Computed values

Formula & Space group & Case & Method & Splitting between majority- and minority-spin CBMs in r²SCAN-based G0W0 with spin-orbit interaction [eV] & Energy of the lowest unoccupied d level above the conduction band minimum (G0W0 on r2SCAN, with SOC) [eV] \\
\hline
MnCrRh$_{2}$O$_{6}$ & P1, #1 & start: r²SCAN & spin-polarised G₀W₀@r²SCAN (with PBEsol+U's spin-orbit coupling added) & 0.00 & 0.00 \\